First-principles data

r2SCAN predicts that the (001) surface of LaNiSb2 in No. 129 (La-terminated, with Sb beneath and, on the other side, terminated by 2 Sb, with La beneath) has an averaged surface energy E_surf of 0.94 J/m2 and a mean direction-averaged surface stress (tensile positive) of 0.5 N/m.